First-principles data

GeSi5 (C222), -1.5% (001) biaxial strain by GFN1-xTB (tight binding) → calculated E_g (direct) 0.420 eV
BiAs2InSe2Te4 (Pm) by HSE06 → calculated E_g (direct) 0.602 eV